Computed values

TaLuMg2O6 (R3) by PBEsol → unit cell volume (hexagonal axes) 342.6 Å³, number of atoms in the cell 30
Ta3MoN2 (P3m1) by r2SCAN → volume of the conventional unit cell 78.53 Å³, number of formula units Z 1, volume per atom 13.09 Å³